Calculations on CsPbCl5 in Immm with r2SCAN+rVV10 yield a m_e*[010] of 0.68 m0, a m_e* along a of 1.4 m0 and a m_e*[001] of 3.1 m0. With PBEsol+DMFT, we obtain for 1T-VS2 in P-3m1 (at 3 GPa) a largest long-lived d-shell local moment in the paramagnetic state of 0.318 μB, a max. d-shell μ_inst of 1.814 μB and a quasiparticle mass enhancement of 1.331. Calculations on Sc2PTe in R-3m with r²SCAN yield a ρλ product along the least favorable axis of 52.5 ×10⁻¹⁶ Ω m². With HSE06+BSE, we obtain for Ca2RuH6 in Fm-3m a n at 589 nm including e–h interaction of 2.224. With r2SCAN shifted to the HSE06 gap+SOC, we obtain for ordered Rb0.5K0.5MgBi in P4mm a n_∞ of 3.08, an electronic part of the relative permittivity (ε_el) of 9.49, a refractive index n (λ = 589 nm) of 3.55, a Δn(λ → ∞) of 0.193, a birefringence at 589 nm of 0.158 and an energy at which direct absorption first reaches 1 per micrometre of 0.65 eV. With HSE, we obtain for KNa2AuS2 in Pnnm a calculated minimum vertical gap between the valence and conduction bands of 3.80 eV, a calculated SOC-corrected band gap of 3.54 eV and a calculated E_g^dir (with SOC) of 3.69 eV. Calculations on ordered Mg0.5Zn0.5Fe2O4 in R3m with r2SCAN+U yield an energy above the convex hull of 7 meV/atom and a theoretical density of 4.92 g/cm^3. Calculations on BaRh2B2 in Fddd with r²SCAN (remark: metallic, and in good metals electrons carry most of the heat) yield a Pugh's ratio B/G of 2.30, a longitudinal speed of sound of 5.34 km s⁻¹, a transverse speed of sound of 2.80 km s⁻¹, a v_m of 3.13 km s⁻¹, a Debye temperature of 370 K and an amorphous limit of the lattice thermal conductivity of 0.96 W/mK.